compound & symmetry & case & functional & remark & result \\
\hline
K2Sn2Si2O7 & P-3m1 & - & DFT (r2SCAN) & without LO-TO splitting & highest Γ-point phonon frequency 1065 cm⁻¹ \\
calcium acid pyrophosphate (CaH$_{2}$P$_{2}$O$_{7}$) & C2/c & $\mathrm{Mg_{Ca}}$ & r2SCAN with HSE06 band edges & - & PL FWHM (300 K, electron capture, initial charge +1) 1.00 eV \\
Cs$_{3}$NaTh$_{2}$Se$_{6}$ & C2/m & - & r2SCAN+rVV10 & - & distance between the nearest thorium and selenium atoms 2.92 Å; distance between the nearest sodium and selenium atoms 3.08 Å; distance between the nearest cesium and selenium atoms 3.52 Å \\
MgIn$_{2}$Te$_{2}$Se$_{2}$ & C2 & - & r2SCAN+rVV10 and r2SCAN & - & dominant Raman mode frequency 111 cm⁻¹; percentage of the total Raman spectral area in the strongest line 37; differential Raman cross section per unit volume of the strongest line 6100 ×10⁻⁹ per cm per sr; spectrally integrated Raman efficiency (all bands) 17000 ×10⁻⁹ per cm per sr; mean optical dielectric constant 6.80 \\
W2Ru5Pt & Amm2 & - & DFT (r2SCAN) & - & volume per atom 14 Å^3/atom \\
MnCo3 & P-6m2 & (0001) surface, ending in Co over Mn & DFT (r2SCAN) & - & workfunction 5.2 eV \\
double perovskite Sr$_{2}$InTaO$_{6}$ & - & - & DFT (r2SCAN) & - & self-trapped hole level depth 1.72 eV; stabilisation energy of the self-trapped hole relative to the delocalised hole 0.59 eV \\
CaMg$_{2}$As$_{2}$ & P$\bar{3}$m1 & at 600 kelvin & DFT (r2SCAN) & - & lattice thermal conductivity (k$_{L}$) 3.2 W/m·K; k$_{L}$ (no isotope scattering) 3.3 W/m·K; lattice contribution to the thermal conductivity with 100 nm grains 2.6 W/m·K; phonon thermal diffusivity D$_{ph}$ 1.9 mm²/s; constant-volume heat capacity 1.74 MJ/(m³ K); heat-capacity-weighted anharmonic linewidth (% of frequency) 2.5 \\